Simulation summary

ZnTeO₃ (P2₁/c) | HSE06 | computed electronic band gap: 3.75 eV
MgFe₂O₄ (Cmcm) | r2SCAN+U | computed electronic band gap: 1.78 eV
bixbyite In2O3 (Ia-3), Ti on In's site next to Zn on In's site | r2SCAN | binding energy (energy cost of separating the pair) for Ti_In⁺¹ + Zn_In⁰ -> (Ti_In–Zn_In)⁺¹: 0.21 eV | binding energy (energy cost of separating the pair) for Ti_In⁺¹ + Zn_In⁻¹ -> (Ti_In–Zn_In)⁰: 0.47 eV
BaPt₂Ga₅ (Immm) | r2SCAN | L*: 84 | CIE 1976 a* coordinate: 0.00 | CIE b*: 9 | C*ab: 9
HfGe2O6 (C2/c) | GW (G0W0@r2SCAN) | computed electronic band gap: 7.03 eV
ilmenite-type MgSiO₃, Siᵢ | r2SCAN with HSE06 band edges | no. of unpaired electrons for defect charge +4: 0.00 | no. of unpaired electrons for defect charge +2: 0.00 | no. of unpaired electrons for defect charge +1: 1 | no. of unpaired electrons for defect charge 0: 0.00 | no. of unpaired electrons for defect charge -2: 0.00
α-P₃N₅ (C2/c), calculated at 300 K | r2SCAN | lattice thermal conductivity: 9.2 W/m-K | lattice thermal conductivity κ_pure of isotopically pure material: 9.3 W/m-K | lattice thermal conductivity at a grain size of 100 nm: 7.3 W/m-K | phonon thermal diffusivity Dph: 5.1 mm²/s | volumetric specific heat at constant volume: 1.82 MJ/(m³ K) | heat-capacity-weighted phonon–phonon linewidth in per cent of frequency: 1.7
TaNb₃In₂C₂ (P3m1) | r2SCAN | DOS(EF): 0.41 per eV per atom